With HSE06, we obtain for In3Sn3Se8 (space group #166) a N(E) within ~0.4 eV of EF of 0.332 states/eV per atom.

With HSE06+D3, we obtain for PbBiO2I (space group #107) a volume per atom of 21.2 Å³/atom.